Computed values

Task: estimate the r2SCAN meta-GGA result for orthorhombic nickel germanide [Pnma] (-1.5% [001] uniaxial strain).
Answer: longest Ni–X distance (X = first-shell neighbor) 2.782 Å and mean transverse strain ε_trans 0.451 %

Q: What does r2SCAN meta-GGA give for ZrNiGe [Pnma] (+3% [100] uniaxial strain)?
A: The longest Ni–X distance (X = first-shell neighbor) is 3.181 Å and the mean transverse strain ε_trans is -0.737 %.

Task: estimate the r2SCAN meta-GGA result for Hf2Co3Ni4 [C2/m] (-0.8% biaxial strain parallel to (010)).
Answer: longest Ni–X distance (X = first-shell neighbor) 2.760 Å and strain perpendicular to the (010) plane 0.696 %